DFT results

Compound; Symmetry; Method; Remark; Result
Sn8SSe5Te2; Pm; optB88-vdW; -; "cell volume 494.2 Å³; number of formula units Z 1"
OsTi14Sb; Pm-3m; r²SCAN; -; volume of the conventional unit cell (Z = 1) 276.6 Å³
MgMoCo; Ama2; r²SCAN; -; "unit cell volume (156 atoms) 2529 Å³; volume per atom 16.21 Å³"
Sn2S3Se; Imm2; r²SCAN; -; "volume of the conventional unit cell 589.6 Å³; number of atoms in the cell 24"
TiHf3Se5Te3; P3m1; BEEF-vdW; -; conventional cell volume (12 atoms) 340.7 Å³
InSn2N; R-3m; HSE12s; -; "unit-cell volume (hexagonal axes, Z = 3) 246.8 Å³; volume per atom 20.57 Å³"
CdLiAgSiSe4; I-4; PBEsol; -; volume of the conventional unit cell (Z = 2) 387.1 Å³
AlB2-type manganese diboride; -; HSE06; -; unit cell volume (Z = 1) 24.80 Å³
LiRu3Y2; R-3m; PET-OMat-S (machine-learned potential); -; unit-cell volume (hexagonal axes, 18 atoms) 321.5 Å³
V4CuO11; Cm; r2SCAN+U+rVV10; -; "unit cell volume 360.3 Å³; number of atoms in the cell 32"
RuCo3B5; I41/amd; r²SCAN; -; "volume of the unit cell 571.7 Å³; number of atoms in the cell 72"
Fe2Mo3O8; P63mc; AM05; -; "unit cell volume 280.8 Å³; number of atoms in the cell 26"
Sc3RhGaAl2SnGe; Pm; HSE12; -; unit cell volume (Z = 1) 163.7 Å³
AgRb5O2Te; P4/mmm; GAM; -; "volume of the unit cell 328.2 Å³; number of atoms in the cell 9"
ε-HFeO2; Pmn21; PBEsol; doubtful; unit-cell volume (8 atoms) 54.80 Å³
Sn8PtHg3; Pm-3m; r2SCAN+SOC; -; "unit cell volume 326.7 Å³; number of formula units Z 1"
Al6Cu2AgNi; P3m1; LDA; -; "unit-cell volume 144.9 Å³; number of atoms in the cell 10"
Mn5Co8Al3; R-3m; r²SCAN; -; volume of the conventional unit cell (hexagonal axes, 48 atoms) 558.7 Å³
Zn21NiIn2Te24; Pm; r²SCAN; -; "unit cell volume 1388 Å³; number of atoms in the cell 48; volume per atom 28.91 Å³"
CrIr3Ru2; Amm2; PBEsol; -; "volume of the conventional unit cell 160.0 Å³; number of atoms in the cell 12"
fcc titanium; -; EAM (force field); -; "cell volume 71.73 Å³; number of atoms in the cell 4"
PtPdCo; P-3m1; r²SCAN; -; "cell volume 83.94 Å³; number of atoms in the cell 6"
Ga2PAs; P3m1; MS-PBEl; -; "volume of the unit cell 87.66 Å³; number of formula units Z 1"
ZnSr2NP; P21/m; PET-OMAD-S (machine-learned potential); -; cell volume (10 atoms) 211.0 Å³
NaGe2Cl5; C2; rev-vdW-DF2; -; "unit-cell volume 409.9 Å³; number of formula units Z 2; volume per atom 25.62 Å³"
ferrous tungstate; P2/c; PBE; -; "cell volume 150.4 Å³; number of formula units Z 2"
Ni16Eu6Si7; Fm-3m; PBE+U; -; unit cell volume (116 atoms) 1698 Å³
Pd7Fe; Fm-3m; PBEsol; -; unit cell volume (32 atoms) 457.9 Å³
CoCa2As2O8; C2/m; PBE+U; -; "volume of the conventional unit cell (Z = 2) 380.4 Å³; volume per atom 14.63 Å³"
NiCu3Te4; P-43m; HSEsol; -; "unit cell volume 181.0 Å³; number of atoms in the cell 8"
Ti2V2O7; P-1; PBEsol; -; "unit-cell volume 128.9 Å³; number of atoms in the cell 11; volume per atom 11.72 Å³"
C17H17N3O2; P-1; r2SCAN+rVV10; -; unit cell volume (Z = 2) 695.8 Å³